DFT results

Q: What does PBEsol give for rhombohedral In2Ga4AlAs7 (R3m)?
A: The unit cell volume (hexagonal axes) is 1019 Å³ and the number of atoms in the cell is 42.

Task: estimate the PBEsol result for monoclinic FeCr2Se4 (C2/m).
Answer: unit cell volume (Z = 2) 235.8 Å³

Q: What does r2SCAN+D3(BJ) give for orthorhombic Zr2IClBr4 (Amm2)?
A: The unit cell volume (16 atoms) is 514.6 Å³ and the volume per atom is 32.16 Å³.

Task: estimate the r²SCAN result for cubic Cs2AuCl (Fm-3m).
Answer: unit cell volume 605.4 Å³, number of formula units Z 4 and volume per atom 37.84 Å³